Task: estimate the r²SCAN+rVV10 and r²SCAN result for BaTaNbS6 (space group P3, #143).
Answer: Raman shift of the strongest line 122 cm^-1, area percentage of the strongest Raman peak 23, scattering efficiency of the strongest Raman line 6800 ×10⁻⁹ per cm per sr, Raman scattering efficiency dS/dΩ summed over all modes 30000 ×10⁻⁹ per cm per sr and ⟨ε∞⟩ 8.37

Task: estimate the DFT (r2SCAN) result for chalcopyrite copper aluminum diselenide (space group I-42d, #122).
Answer: Raman shift of the strongest line 186 cm^-1, area percentage of the strongest Raman peak 62, scattering efficiency of the strongest Raman line 2200 ×10⁻⁹ per cm per sr, Raman scattering efficiency dS/dΩ summed over all modes 3500 ×10⁻⁹ per cm per sr and ⟨ε∞⟩ 6.96
In experiments on it, the electronic permittivity is 6.3 (chalcopyrite, from refractive index squared).

Task: estimate the DFT (r2SCAN) result for andalusite (Al2SiO5).
Answer: Raman shift of the strongest line 917 cm^-1, area percentage of the strongest Raman peak 23, scattering efficiency of the strongest Raman line 8.0 ×10⁻⁹ per cm per sr, Raman scattering efficiency dS/dΩ summed over all modes 34 ×10⁻⁹ per cm per sr and ⟨ε∞⟩ 2.66

Task: estimate the DFT (r2SCAN) result for SrZrSi2O7 (space group C2, #5).
Answer: Raman shift of the strongest line 532 cm^-1, area percentage of the strongest Raman peak 11, scattering efficiency of the strongest Raman line 16 ×10⁻⁹ per cm per sr, Raman scattering efficiency dS/dΩ summed over all modes 150 ×10⁻⁹ per cm per sr and ⟨ε∞⟩ 3.19

Task: estimate the DFT (r2SCAN) result for Ca3ZnGe5O14 (space group P321, #150).
Answer: Raman shift of the strongest line 564 cm^-1, area percentage of the strongest Raman peak 21, scattering efficiency of the strongest Raman line 83 ×10⁻⁹ per cm per sr, Raman scattering efficiency dS/dΩ summed over all modes 390 ×10⁻⁹ per cm per sr and ⟨ε∞⟩ 3.36

Q: What does DFT (r2SCAN) give for melilite-type Y2Be2SiO7?
A: The Raman shift of the strongest line is 922 cm^-1, the area percentage of the strongest Raman peak is 15, the scattering efficiency of the strongest Raman line is 12 ×10⁻⁹ per cm per sr, the Raman scattering efficiency dS/dΩ summed over all modes is 82 ×10⁻⁹ per cm per sr and the ⟨ε∞⟩ is 3.39.

Task: estimate the DFT (r2SCAN) result for cesium chlorate (space group R3m, #160).
Answer: Raman shift of the strongest line 939 cm^-1, area percentage of the strongest Raman peak 40, scattering efficiency of the strongest Raman line 91 ×10⁻⁹ per cm per sr, Raman scattering efficiency dS/dΩ summed over all modes 230 ×10⁻⁹ per cm per sr and ⟨ε∞⟩ 2.44

Task: estimate the DFT (r2SCAN) result for Li8N2Te (space group I41md).
Answer: Raman shift of the strongest line 583 cm^-1, area percentage of the strongest Raman peak 20, scattering efficiency of the strongest Raman line 220 ×10⁻⁹ per cm per sr, Raman scattering efficiency dS/dΩ summed over all modes 1100 ×10⁻⁹ per cm per sr and ⟨ε∞⟩ 5.48

Task: estimate the DFT (r2SCAN) result for SrZnAsF (space group P4/nmm, #129).
Answer: Raman shift of the strongest line 228 cm^-1, area percentage of the strongest Raman peak 32, scattering efficiency of the strongest Raman line 360 ×10⁻⁹ per cm per sr, Raman scattering efficiency dS/dΩ summed over all modes 1100 ×10⁻⁹ per cm per sr and ⟨ε∞⟩ 6.84

Q: What does r²SCAN+rVV10 and r²SCAN give for KNiPS4 (space group P4_2/mnm, #136)?
A: The Raman shift of the strongest line is 435 cm^-1, the area percentage of the strongest Raman peak is 39, the scattering efficiency of the strongest Raman line is 400 ×10⁻⁹ per cm per sr, the Raman scattering efficiency dS/dΩ summed over all modes is 1000 ×10⁻⁹ per cm per sr and the ⟨ε∞⟩ is 4.20.